| formula | symmetry | method | remark | −ΔE<sub>rxn</sub> for H<sub>2</sub> uptake [eV per molecule] |
|---|---|---|---|---|
| Ti<sub>5</sub>SiSb<sub>2</sub> | #62 | r2SCAN | the crystal is unstable | 1.22 |